DFT results

Formula	Space group	Functional	Wavelength (dip in reflectance) [nm]	Reflectance (dip in reflectance) [%]
AlAu4Mg2Ba	R-3m	r²SCAN	570	63
Pd4MoNb	Pmmm	r²SCAN	480	56
yttrium monotelluride	P63/mmc	r2SCAN+rVV10	420	16
Al5Zn3Sr2	Ibam	r²SCAN	510	52
copper gallium oxide	I-42d	r²SCAN	610	10
Zr3Te4S2	P3m1	r2SCAN+rVV10	440	25
AgPt9Sc2	P4/mmm	r²SCAN	660	52
Sn2AgCa	Cmcm	r²SCAN	550	47
Zr2O	Pnnm	r²SCAN	450	43
Au2Pd2Nb	C2/m	r²SCAN	520	53
Zr3RhZn2	P4/mmm	r²SCAN	400	40
AgSc8	I4/mmm	r²SCAN	410	37
Cr2YSi2	I4/mmm	r²SCAN	460	40
Ga2PdCa	Cmcm	r²SCAN	520	49
Ga2CuPtCa	P4/nmm	r²SCAN	520	61
IrBe5	F-43m	r²SCAN	620	11